Calculated properties

| Formula | Symmetry | Theory | L* value | Redness (a*) | b* coordinate in CIELAB colour space | Metric chroma C*<sub>ab</sub> |
|---|---|---|---|---|---|---|
| Sr<sub>2</sub>IrPt<sub>3</sub>Ga<sub>4</sub> | No. 115 | DFT (r2SCAN) | 83 | -4 | 6 | 7 |
| BaAu<sub>2</sub>GaAl | No. 129 | DFT (r2SCAN) | 87 | 1 | 5 | 5 |
| ScOsB<sub>2</sub> | No. 62 | DFT (r2SCAN) | 76 | 3 | 4 | 4 |
| LaSn<sub>2</sub>Bi<sub>2</sub> | No. 63 | r2SCAN+rVV10 | 87 | 2 | 2 | 3 |
| AgSeS | No. 160 | DFT (r2SCAN) | 61 | 9 | 28 | 30 |
| Ca3Mg2Ga | Cmmm | DFT (r2SCAN) | 81 | -1 | 1 | 1 |
| BaSn<sub>4</sub>Sb<sub>2</sub> | No. 166 | r2SCAN+rVV10 | 84 | 1 | 1 | 2 |
| GeP3 | R-3m | DFT (r2SCAN) | 69 | 0.00 | -6 | 6 |
| BaPd<sub>4</sub>F<sub>12</sub> | No. 229 | DFT (r2SCAN) | 72 | -8 | 2 | 8 |
| Y<sub>2</sub>Pt<sub>9</sub>Al<sub>16</sub> | No. 71 | DFT (r2SCAN) | 76 | 2 | 6 | 7 |
| LaNbSn<sub>3</sub> | No. 194 | DFT (r2SCAN) | 79 | -2 | -4 | 4 |
| LaSbOSe<sub>2</sub> | No. 129 | r2SCAN+rVV10 | 74 | -3 | 3 | 4 |
| Ba<sub>2</sub>Pd<sub>5</sub>Ge<sub>4</sub> | No. 69 | DFT (r2SCAN) | 72 | -3 | 6 | 6 |
| Ni<sub>4</sub>CuZn<sub>3</sub> | No. 166 | DFT (r2SCAN) | 81 | -1 | 14 | 14 |
| AuGa | No. 63 | DFT (r2SCAN) | 81 | -1 | -2 | 2 |
| Sr<sub>2</sub>LaGaO | No. 123 | r2SCAN+rVV10 | 74 | 1 | 4 | 4 |